Computed values

| compound | space group | functional | hull distance [meV atom⁻¹] | cohesive energy (E_coh) [eV per atom] | mass density [g/cm³] |
|---|---|---|---|---|---|
| MoO₁₂Y₆ | R-3, no. 148 | r²SCAN | 0.0 | 6.95 | 5.33 |